Computed values

Compound; Symmetry; Theory; Result
Ca2PtZn; P2_1/m, No. 11; DFT (r2SCAN); "second-order elastic constant C44 24.2 GPa; second-order elastic constant C55 21.5 GPa; second-order elastic constant C66 25.7 GPa; second-order elastic constant C15 1.1 GPa; second-order elastic constant C25 0.0 GPa; second-order elastic constant C35 -7.5 GPa"
V12MoSi3; Pmmm; DFT (r2SCAN); "second-order elastic constant C44 94.3 GPa; second-order elastic constant C55 81.2 GPa; second-order elastic constant C66 85.2 GPa"
RhTa2V; Ama2, No. 40; DFT (r2SCAN); "second-order elastic constant C44 160 GPa; second-order elastic constant C55 86.2 GPa; second-order elastic constant C66 87.9 GPa"
CuEr2Ge4O12; P-1, No. 2; DFT (r2SCAN); "second-order elastic constant C24 -19.6 GPa; second-order elastic constant C25 -9.3 GPa; second-order elastic constant C26 -3.9 GPa; second-order elastic constant C34 -27.0 GPa; second-order elastic constant C35 -12.2 GPa; second-order elastic constant C36 -40.1 GPa"
Ag6CaMg; Pmm2, No. 25; DFT (r2SCAN); "second-order elastic constant C11 129 GPa; second-order elastic constant C12 57.3 GPa; second-order elastic constant C13 54.3 GPa; second-order elastic constant C22 87.2 GPa; second-order elastic constant C23 53.1 GPa; second-order elastic constant C33 96.8 GPa"
Ag3Ca4F12; Im-3, No. 204; DFT (r2SCAN); "second-order elastic constant C11 112 GPa; second-order elastic constant C12 49.4 GPa; second-order elastic constant C44 16.3 GPa"
Cl9Fe2Rb3; P-3m1, No. 164; r2SCAN+U+rVV10; "second-order elastic constant C11 49.8 GPa; second-order elastic constant C12 16.7 GPa; second-order elastic constant C13 11.8 GPa; second-order elastic constant C33 45.0 GPa; second-order elastic constant C44 11.3 GPa; second-order elastic constant C14 2.9 GPa"
F3Mo; R-3c, No. 167; r2SCAN+U; "second-order elastic constant C11 44.2 GPa; second-order elastic constant C12 1.2 GPa; second-order elastic constant C13 26.7 GPa; second-order elastic constant C33 64.0 GPa; second-order elastic constant C44 40.4 GPa; second-order elastic constant C14 -20.0 GPa"
O6Tl6U; R-3, No. 148; DFT (r2SCAN); second-order elastic constant C15 -2.0 GPa
CoPtSc2; Fm-3m, No. 225; DFT (r2SCAN); "second-order elastic constant C11 206 GPa; second-order elastic constant C12 87.9 GPa; second-order elastic constant C44 69.3 GPa"
ordered ScPt2Ge0.5Si0.5; Amm2, No. 38; DFT (r2SCAN); "second-order elastic constant C44 92.9 GPa; second-order elastic constant C55 62.7 GPa; second-order elastic constant C66 86.0 GPa"
CsScSe5U; Cmcm, No. 63; r2SCAN+rVV10; "second-order elastic constant C11 82.5 GPa; second-order elastic constant C12 17.9 GPa; second-order elastic constant C13 21.4 GPa; second-order elastic constant C22 44.8 GPa; second-order elastic constant C23 25.8 GPa; second-order elastic constant C33 60.1 GPa"
YSc3(BO3)4; R32; DFT (r2SCAN); "second-order elastic constant C11 317 GPa; second-order elastic constant C12 152 GPa; second-order elastic constant C13 104 GPa; second-order elastic constant C33 198 GPa; second-order elastic constant C44 42.8 GPa; second-order elastic constant C14 32.5 GPa"
ordered HfAs0.75P0.25; P-3m1, No. 164; DFT (r2SCAN); "second-order elastic constant C11 206 GPa; second-order elastic constant C12 94.8 GPa; second-order elastic constant C13 105 GPa; second-order elastic constant C33 240 GPa; second-order elastic constant C44 127 GPa; second-order elastic constant C14 -3.3 GPa"
AsNb; Cmcm, No. 63; DFT (r2SCAN); "second-order elastic constant C11 270 GPa; second-order elastic constant C12 99.1 GPa; second-order elastic constant C13 114 GPa; second-order elastic constant C22 310 GPa; second-order elastic constant C23 85.8 GPa; second-order elastic constant C33 325 GPa"
Al5Fe6Mn; Cmmm, No. 65; DFT (r2SCAN); "second-order elastic constant C44 117 GPa; second-order elastic constant C55 106 GPa; second-order elastic constant C66 14.5 GPa"
vacancy-ordered double perovskite Cl6Rb2Ti; Fm-3m, No. 225; r2SCAN+rVV10; "second-order elastic constant C11 27.8 GPa; second-order elastic constant C12 14.4 GPa; second-order elastic constant C44 13.3 GPa"
B3C4Sc4; Cmmm, No. 65; DFT (r2SCAN); "second-order elastic constant C44 8.8 GPa; second-order elastic constant C55 136 GPa; second-order elastic constant C66 11.6 GPa"
Mg3Si3Sr; Cmcm, No. 63; DFT (r2SCAN); "second-order elastic constant C11 110 GPa; second-order elastic constant C12 31.3 GPa; second-order elastic constant C13 22.6 GPa; second-order elastic constant C22 123 GPa; second-order elastic constant C23 30.0 GPa; second-order elastic constant C33 115 GPa"
RbK2BiBr6; R3; r2SCAN+rVV10; "second-order elastic constant C11 22.1 GPa; second-order elastic constant C12 15.9 GPa; second-order elastic constant C13 11.7 GPa; second-order elastic constant C33 13.7 GPa; second-order elastic constant C44 5.3 GPa; second-order elastic constant C14 -1.1 GPa"
F12ThZr2; C2/m, No. 12; DFT (r2SCAN); "second-order elastic constant C44 55.9 GPa; second-order elastic constant C55 51.7 GPa; second-order elastic constant C66 63.5 GPa; second-order elastic constant C15 -0.7 GPa; second-order elastic constant C25 3.7 GPa; second-order elastic constant C35 -13.8 GPa"
Au2O10Se3; Cmc2_1, No. 36; r2SCAN+rVV10 and r2SCAN; "second-order elastic constant C11 72.3 GPa; second-order elastic constant C12 -2.8 GPa; second-order elastic constant C13 22.9 GPa; second-order elastic constant C22 257 GPa; second-order elastic constant C23 21.0 GPa; second-order elastic constant C33 44.8 GPa"
Al11LaRh; C2/m, No. 12; DFT (r2SCAN); "second-order elastic constant C11 176 GPa; second-order elastic constant C12 62.0 GPa; second-order elastic constant C13 60.6 GPa; second-order elastic constant C22 187 GPa; second-order elastic constant C23 69.9 GPa; second-order elastic constant C33 119 GPa"
BiDyRh; P-62m, No. 189; DFT (r2SCAN); "second-order elastic constant C11 169 GPa; second-order elastic constant C12 90.5 GPa; second-order elastic constant C13 77.5 GPa; second-order elastic constant C33 143 GPa; second-order elastic constant C44 51.9 GPa"
HfPS5Tl; P-1, No. 2; r2SCAN+rVV10; "second-order elastic constant C24 0.3 GPa; second-order elastic constant C25 -0.6 GPa; second-order elastic constant C26 -1.2 GPa; second-order elastic constant C34 4.9 GPa; second-order elastic constant C35 2.9 GPa; second-order elastic constant C36 -2.6 GPa"
BSe2Ta2; R-3m, No. 166; r2SCAN+rVV10; "second-order elastic constant C11 253 GPa; second-order elastic constant C12 62.4 GPa; second-order elastic constant C13 17.5 GPa; second-order elastic constant C33 60.4 GPa; second-order elastic constant C44 16.8 GPa; second-order elastic constant C14 -5.7 GPa"
GaSc6Sn2; P-62m, No. 189; DFT (r2SCAN); "second-order elastic constant C11 141 GPa; second-order elastic constant C12 42.1 GPa; second-order elastic constant C13 50.5 GPa; second-order elastic constant C33 100 GPa; second-order elastic constant C44 51.9 GPa"
Mg2PdPt; Cmmm; DFT (r2SCAN); "second-order elastic constant C44 77.2 GPa; second-order elastic constant C55 57.6 GPa; second-order elastic constant C66 79.1 GPa"
Pr3Cu4Sn4; Immm; DFT (r2SCAN); "second-order elastic constant C11 154 GPa; second-order elastic constant C12 60.2 GPa; second-order elastic constant C13 46.8 GPa; second-order elastic constant C22 138 GPa; second-order elastic constant C23 35.8 GPa; second-order elastic constant C33 159 GPa"
B4ErNi; Pbam, No. 55; DFT (r2SCAN); "second-order elastic constant C11 491 GPa; second-order elastic constant C12 113 GPa; second-order elastic constant C13 81.4 GPa; second-order elastic constant C22 499 GPa; second-order elastic constant C23 85.5 GPa; second-order elastic constant C33 367 GPa"
AsCdP; I2_12_12_1, No. 24; DFT (r2SCAN); "second-order elastic constant C11 101 GPa; second-order elastic constant C12 31.1 GPa; second-order elastic constant C13 39.6 GPa; second-order elastic constant C22 52.6 GPa; second-order elastic constant C23 41.1 GPa; second-order elastic constant C33 64.3 GPa"
β-Cu3O8V2; -; DFT (r2SCAN); second-order elastic constant C46 -16.0 GPa